Pt10Sc2SiGe (I4/mmm, No. 139) was studied in r²SCAN+rVV10, where its unit-cell volume equals 439.7 Å³ and its number of atoms in the cell equals 28.

Within r2SCAN, Ru2Sn3 (P-4c2) is found to have a unit-cell volume of 382.8 Å³, a number of atoms in the cell of 20 and a volume per atom of 19.14 Å³.

Within r2SCAN, AuPtSr2 (Amm2, No. 38) is found to have a unit-cell volume of 222.4 Å³ and a number of atoms in the cell of 8.

Zn3W3O8 (R-3m, No. 166) was studied in r2SCAN, where its unit-cell volume (hexagonal axes) equals 457.7 Å³ and its number of formula units Z equals 3.

Within r2SCAN, B2TeO6 (R-3, No. 148) is found to have a unit-cell volume (hexagonal axes, 27 atoms) of 313.7 Å³ and a volume per atom of 11.62 Å³.

Within r²SCAN+SOC, TlRbI2 (R3m, No. 160) is found to have a unit-cell volume (hexagonal axes, 12 atoms) of 565.0 Å³ and a volume per atom of 47.08 Å³.

Heusler TiCu2In (Fm-3m) was studied in PBEsol, where its unit-cell volume (16 atoms) equals 232.9 Å³.

Within r²SCAN+SOC, VCu2NaSe4 (P-42m, No. 111) is found to have a unit-cell volume of 220.2 Å³ and a number of formula units Z of 1.

Within PBE, AlGaInP3 (P3m1, No. 156) is found to have a unit-cell volume of 136.2 Å³ and a number of formula units Z of 1.

Within r²SCAN+rVV10, PbZrBa2O6 (I4/m, No. 87) is found to have a unit-cell volume of 301.5 Å³, a number of atoms in the cell of 20 and a volume per atom of 15.08 Å³.

KHS (R3m) was studied in r2SCAN, where its unit-cell volume (hexagonal axes) equals 208.1 Å³ and its number of formula units Z equals 3.

Within HSE06, Cd5MgS2Te4 (P3m1, No. 156) is found to have a unit-cell volume of 378.4 Å³, a number of formula units Z of 1 and a volume per atom of 31.54 Å³.

Within MS0, ZrHfO4 (I41/a, No. 88) is found to have a unit-cell volume (24 atoms) of 268.7 Å³.

Na3FeAs2 (Ibam) was studied in r²SCANh, where its unit-cell volume equals 554.9 Å³ and its number of formula units Z equals 4.

Within vdW-DF3-opt2, Ru2CaSrSiGe (P4mm, No. 99) is found to have a unit-cell volume of 126.9 Å³ and a number of atoms in the cell of 6.

Within rev-vdW-DF2, Mo3WTe8 (Pmm2, No. 25) is found to have a unit-cell volume of 304.6 Å³, a number of formula units Z of 1 and a volume per atom of 25.38 Å³.